formula  symmetry  method  result
LuYAl2O6  R32  PBE  cell volume V (hexagonal axes) 308.4 Å³; number of formula units Z 3
In3BSb4  Amm2  MACE-MPA-0 (machine-learned potential)  cell volume V (16 atoms) 499.9 Å³
Ca2AgPt3  R-3m  MACE-MPA-0 (machine-learned potential)  cell volume V (hexagonal axes, 18 atoms) 354.3 Å³
HgZnTe2  R-3m  PET-OMAD-S (machine-learned potential)  cell volume V (hexagonal axes, 12 atoms) 298.0 Å³; volume per atom 24.83 Å³
BaIn2P2  P21/m  r2SCAN+rVV10  cell volume V (20 atoms) 544.8 Å³; volume per atom 27.24 Å³
RbKSb2S4  C2  SG4  cell volume V (16 atoms) 495.9 Å³
Ca2AgScSe4  P2/m  r2SCAN  cell volume V 191.0 Å³; number of atoms in the cell 8
PdNiGe2  Pmn21  SevenNet-l3i5 (machine-learned potential)  cell volume V 120.9 Å³; number of formula units Z 2; volume per atom 15.12 Å³
Sc2Pd2CuAu  Amm2  PET-MAD-S 1.6 (machine-learned potential)  cell volume V 201.4 Å³; number of atoms in the cell 12; volume per atom 16.78 Å³
Sc2Ru12P7  P-6  r2SCAN  cell volume V (21 atoms) 290.6 Å³; volume per atom 13.84 Å³
In2Ga2BAlAs6  Cm  optB88-vdW  cell volume V (Z = 2) 573.8 Å³; volume per atom 23.91 Å³
CuPt2RhO6  Cmmm  r2SCAN  cell volume V (Z = 2) 221.8 Å³
FeCr(BO3)2  P21/c  r2SCAN+rVV10  cell volume V 174.2 Å³; number of formula units Z 2
Fr2KCrF6  Fm-3m  r2SCAN+U  cell volume V (Z = 4) 753.2 Å³
Cs2V5O13  I4mm  r2SCAN  cell volume V 714.0 Å³; number of atoms in the cell 40
In2BiSbSe4  C2/m  PBEsol  cell volume V (Z = 2) 425.7 Å³
Cu3Zn2Al  P4/mmm  PET-OMat-S (machine-learned potential)  cell volume V 78.05 Å³; number of atoms in the cell 6
C15H14BrNO2  P-1  r2SCAN+rVV10  cell volume V 631.0 Å³; number of atoms in the cell 66
LaRu4P12  Im-3  PBEsol  cell volume V (Z = 2) 517.5 Å³
In2BiSe  R-3m  LDA  cell volume V (hexagonal axes) 317.0 Å³; number of atoms in the cell 12
InVO4-III  -  PET-MAD-S 1.6+D3(BJ) (machine-learned potential)  cell volume V 322.3 Å³; number of atoms in the cell 24
DySF  P4/nmm  r2SCAN+rVV10  cell volume V 95.16 Å³; number of atoms in the cell 6
KInO2  R-3m  r2SCAN  cell volume V (hexagonal axes) 173.8 Å³; number of formula units Z 3
CaMn2N2  P-4m2  r2SCAN  cell volume V 70.15 Å³; number of atoms in the cell 5; volume per atom 14.03 Å³